DFT results

When In2O3 (space group R-3) is calculated with GGA-PBE, the unit-cell volume (hexagonal axes, Z = 6) is 417.9 Å³.
We ran r²SCAN on B2 TiTc and found that its unit-cell volume is 29.52 Å³ and its number of formula units Z is 1.